{"formula": "monoclinic Sr2ScRuO6", "sg": "No. 12", "xc": "HSE06", "calculated minimum direct energy gap [eV]": 2.29}